According to r2SCAN+U, Mg30CdCoO32 in P4/mmm has a r2SCAN+U BTE phonon MFP at 50% thermal conductivity accumulation at 300 K of 275.1 nm, a Γ_4ph/Γ_total of heat-carrying phonons at 300 K (r2SCAN+U, BTE) of 3.0 % and an increase in κL for isotopically pure versus natural material at 300 K in r2SCAN+U of 3.8 %.
According to r2SCAN+U, Cu6CrO8 in Fm-3m has a r2SCAN+U BTE phonon MFP at 50% thermal conductivity accumulation at 300 K of 75.6 nm and a Γ_4ph/Γ_total of heat-carrying phonons at 300 K (r2SCAN+U, BTE) of 3.8 %.